non-crystalline N57.14Si42.86, Se_N by HSE06 hybrid DFT (remark: this method failed its lab check in oxides; a learned potential made the glass) → standard deviation over sites of the transition level above valence band (+2/+1) 0.26 eV, standard deviation over sites of the transition level above valence band (+1/0) 0.75 eV, standard deviation over sites of the transition level above valence band (0/-1) 0.90 eV, standard deviation over sites of the transition level above valence band (+1/-1) 0.68 eV